DFT results

| Formula | Symmetry | Method | Result |
|---|---|---|---|
| hexagonal Ba5Au3 | P6_3/mcm | r²SCAN | unit-cell volume (16 atoms) 612.5 Å³ |
| tetragonal NbNO | I4_1md | AM05 | volume of the unit cell 157.3 Å³; number of formula units Z 4; volume per atom 13.11 Å³ |
| triclinic MgGaAlTeSe3 | P1 | r²SCAN+rVV10 | cell volume V (7 atoms) 187.7 Å³ |
| monoclinic Ga6AlInN8 | Pm | GFN1-xTB (tight binding) | cell volume V (16 atoms) 213.8 Å³ |
| hexagonal Lu5NiPb3 | P6_3/mcm | GGA-PBE | volume of the conventional unit cell (Z = 2) 458.5 Å³ |
| tetragonal LiCu | P4/mmm | r²SCAN | cell volume 24.94 Å³; number of formula units Z 1 |
| tetragonal ScPd2Zn | P4/mmm | r²SCAN | volume of the conventional unit cell 62.91 Å³; number of formula units Z 1 |
| tetragonal AgTcO4 | I4_1/a | SevenNet-0 (machine-learned potential) | unit-cell volume 351.3 Å³; number of formula units Z 4 |
| cubic Fr2KLaI6 | Fm-3m | GGA-PBEsol | conventional cell volume 2085 Å³; number of formula units Z 4 |
| InAlPSb | Pmc21 | r²SCAN | cell volume 218.1 Å³; number of atoms in the cell 8 |
| Mg2C | Fm-3m | r²SCAN | unit-cell volume (12 atoms) 159.4 Å³ |
| rhombohedral Ca2SnGeTe4 | R3m | r²SCAN+rVV10 | volume of the unit cell (hexagonal axes, 24 atoms) 736.3 Å³; volume per atom 30.68 Å³ |